DFT results

Cd4SSe2Te(100) in I-42m, #121, t_film = 15.3 Å by r²SCAN (remark: doubtful: the cell's symmetry or starting geometry may have kept it from a lower structure) -> surface electron affinity 4.23 eV
NiPtGe2 in P21/m by r²SCAN -> volume 14.9 Å³ per atom
sodium zinc nitride (NaZnN) in Pmn21, #31 by the learned potential PET-MAD, at its own relaxed structure and not DFT's -> volume in a learned potential, at its own relaxed structure 14.00 Å³ per atom, formation energy in a learned potential, at its own relaxed structures -0.159 eV per atom, energy above rivals in a learned potential, at its own relaxed structures -42 meV per atom
barium silver oxide (BaAg2O2) in I41/amd, #141, (100) face, terminated by a half layer of Ag over BaAgO2 by r²SCAN -> outer atoms move out from slab middle (Ag) -0.68 Å